DFT results

Compound	Space group	Case	Functional	net spin moment [Bohr magnetons per atom]
MgTi11B24	R-3m	-	r2SCAN	0.00
Rh2FeV3	Cmmm, no. 65	-	r2SCAN	0.00
EuMoP2O8	P-1, no. 2	-	r2SCAN+U	0.75
C12H20CoN2O12	C2/m	at 1 GPa	optB88-vdW	0.06